| compound | symmetry | case | functional | remark | result |
|---|---|---|---|---|---|
| Sb2O2(CO3) | Cm | - | r2SCAN+rVV10 and r2SCAN | - | C44 14.8 GPa; C55 20.1 GPa; C66 27.8 GPa; C15 2.6 GPa; C25 -2.3 GPa; C35 11.4 GPa |
| In4AlPSb4 | I-4m2 | - | DFT (r2SCAN) | - | mean atomic volume 32 Å^3/atom |
| Ti2Si2O7 | C2/m | +0.75% uniaxial strain along [010] | hybrid DFT (HSE06) | doubtful: the run may have ended in a false, metastable or unconverged electronic or spin state | highest spin magnetic moment among all atomic sites 0.873 μ_B |
| Sr2CuTaS5 | Cmc21 | - | DFT (r2SCAN) | - | product of resistivity and electron mean free path along the least favourable axis 619 ×10⁻¹⁶ Ω m² |
| BaCaAg2In2 | P-3m1 | - | DFT (r2SCAN) | - | EFG tensor eigenvalue V_zz for Ba -5.83 ×10²¹ V/m²; EFG asymmetry (Ba) 0.00; magnitude of the Ba quadrupole coupling constant 33.3 MHz; highest ν_NQR(Ba) 16.6 MHz; EFG tensor eigenvalue V_zz for Ca 1.36 ×10²¹ V/m²; EFG asymmetry (Ca) 0.00 |
| Bi2Ge2S5 | P-3m1 | - | r2SCAN+D4 | - | magnetic moment per atom 0.0 Bohr magnetons per atom |
| La2Au3Ga | Pmm2 | - | DFT (r2SCAN) | - | mean atomic volume 24 Å^3/atom |
| Na2MgH4 | I4/mmm | - | PBEsol+SOC | doubtful | harmonic mean of the directional hole effective masses 0.966 mₑ |
| La2RuIr3Si4 | P-4m2 | - | DFT (r2SCAN) | - | g(E_F) 0.29 per eV per atom |
| La3Ti2O7(102) surface | I4/mmm | TiO2-terminated, with La beneath | DFT (r2SCAN) | - | isotropic surface stress f (tensile positive) 0.5 N/m |
| Eu5(BO3)3Cl | C2221 | - | hybrid DFT (HSE06) | - | theoretical VBM–CBM gap 2.3 eV |
| Hf16.67Si16.67O66.67 glass | - | Re-for-Hf substitution | hybrid DFT (HSE06) | this method missed its lab check; a learned potential made the glass; often inside a band | standard deviation of the vertical +2 → +3 trap level above the valence band edge, taken over sites 0.74 eV |
| CaCu2SiSe4 | I-42m | - | DFT (PBEsol) | - | lowest ω_opt(Γ) (< 0 if imaginary) 24.69 cm-1 |
| C6H16O4SSn | P-1 | - | r2SCAN+rVV10 | - | average electron effective mass 0.91 mₑ |
| C18H17FO2S | P-1 | - | r2SCAN+rVV10 | - | 2p orbital population per C atom (occupied states) 2.8; VBM-referenced center of mass of the occupied C 2p partial DOS -4.82 eV; 1s orbital population per H atom (occupied states) 0.7; VBM-referenced center of mass of the occupied H 1s partial DOS -5.36 eV; 2p orbital population per O atom (occupied states) 4.5; VBM-referenced center of mass of the occupied O 2p partial DOS -4.29 eV |
| ZrRe4N8 | P63/mmc | - | DFT (r2SCAN) | - | E_form -0.4 eV/atom |